First-principles data

Q: What does r2SCAN+U give for a (11-1)-oriented RbMnF4·H2O surface (No. 15) (H-terminated, with Rb beneath)?
A: The moment within spheres of topmost atoms (Mn) is 3.24 μB.

Q: What does r2SCAN give for a (100)-oriented L10 CuNi surface (terminated by half a layer of Ni, with Cu beneath)?
A: The moment within spheres of topmost atoms (Ni) is 0.78 μB.

Q: What does r2SCAN give for a (111)-oriented RhNiCoV surface (No. 47) (RhNiCoV-terminated, with RhNiCoV beneath)?
A: The moment within spheres of topmost atoms (Rh) is 0.43 μB, the moment within spheres of topmost atoms (Co) is 1.84 μB, the moment within spheres of topmost atoms (Ni) is 0.50 μB and the moment within spheres of topmost atoms (V) is 1.61 μB.

Q: What does r2SCAN+U give for a (10-11)-oriented SrMnS2O8 surface (No. 148) (O-terminated, with half a layer of Mn and O beneath)?
A: The moment within spheres of topmost atoms (Mn) is 4.16 μB.

Q: What does r2SCAN+U give for a (111)-oriented iron monoxide surface (No. 15) (O-terminated, with 2 Fe beneath)?
A: The moment within spheres of topmost atoms (Fe) is 3.31 μB.

Task: estimate the r2SCAN+U result for a (111)-oriented NiMg5O6 surface (No. 12) (Mg2O2-terminated, with MgNiO2 beneath).
Answer: moment within spheres of topmost atoms (Ni) 1.63 μB

Q: What does r2SCAN+U+rVV10 give for a (100)-oriented dipotassium tetrachlorocobaltate surface (No. 14) (K-terminated, with Cl beneath)?
A: The moment within spheres of topmost atoms (Co) is 2.58 μB.

Q: What does r2SCAN give for a (110)-oriented double perovskite OsNiBa2O6 surface (terminated by 2 O, with Ba2NiOsO2 beneath)?
A: The moment within spheres of topmost atoms (Ni) is 1.54 μB and the moment within spheres of topmost atoms (Os) is 0.53 μB.

Q: What does r2SCAN+U give for a (001)-oriented WInO4 surface (No. 14) (O-terminated, with O and InW beneath)?
A: The moment within spheres of topmost atoms (W) is 0.34 μB.

Q: What does r2SCAN give for a (101)-oriented RhPtCa2O6 surface (No. 12) (terminated by 2 O, with O beneath)?
A: The moment within spheres of topmost atoms (Rh) is 0.21 μB.

Q: What does r2SCAN+rVV10 give for a (011)-oriented C9H11Cu2N15 surface (No. 2) (terminated by N (out of HN), with H, H, HN, H (out of HN) and C2H beneath)?
A: The moment within spheres of topmost atoms (Cu) is 0.58 μB.

Task: estimate the r2SCAN result for a (100)-oriented hollandite V4KO8 surface (terminated by half a layer of K, with O beneath).
Answer: moment within spheres of topmost atoms (V) 0.90 μB